Simulation summary

Task: estimate the r2SCAN result for trigonal dilithium hexafluorozirconate (300 K).
Answer: intragranular κ_lat along the a axis (grain size 100 nm) 2.9 W/(m·K), b-axis κph within one 100 nm crystallite 2.9 W/(m·K) and intragranular κ_lat along the c axis (grain size 100 nm) 3.6 W/(m·K)

Q: What does r2SCAN+U give for K2UI2Cl4 (C2/m)?
A: The effective DOS Nv (T = 300 K) is 6e+19 per cm³, the separation of the two highest valence bands in the VBM spin channel is 0.08 eV and the absolute VBM↑–VBM↓ separation is 0.51 eV.

Q: What does r2SCAN give for Mg3Sn(CO3)4 (R32)?
A: The powder SHG coefficient is 1.73 pm/V, the maximum SHG coefficient d for parallel pump and harmonic polarizations is 2.50 pm/V and the Miller coefficient is 0.189 pm/V.

Task: estimate the r2SCAN result for Fe migration by the interstitial mechanism in AlN (P63mc) (wurtzite, charge 0, unpaired electrons: 2) (remark: 2 of the search's elastic bands or relaxations gave no result, which could hide a lower path).
Answer: (0 0 1) in-plane migration barrier 1.08 eV and upper bound for the barrier height of long-range 3-D migration 2.14 eV

Task: estimate the PBEsol + SOC result for Ta5Mo4Mn (P4/mmm).
Answer: ρa(300 K) 4.8 uOhm cm and ρ (I ∥ c) at room temperature 7.5 uOhm cm

Q: What does r2SCAN+U+rVV10 give for Rb6Mn2CrCl12 (I4/mmm)?
A: The plasma frequency is 0.92 eV, the root-mean-square Fermi velocity is 5.14 ×10⁵ m/s, the electrical resistivity times electron MFP is 307 ×10⁻¹⁶ Ω m², the lowest Drude plasma frequency is 0.00 eV, the largest intraband plasma frequency is 1.13 eV and the electrical resistivity times electron mean free path (ρ·λ) for transport along the best axis is 205 ×10⁻¹⁶ Ω m².

Task: estimate the BEEF-vdW result for the (10-10) surface of FeAl6Si2 (P-62m) (5.8 Å film) (remark: doubtful: it includes the strain energy of another functional's geometry).
Answer: surface energy σ 1.03 J/m2

Q: What does PBEsol give for Mo2RuNiSi2 (F-43m)?
A: The V/N is 15.0 Å³/atom.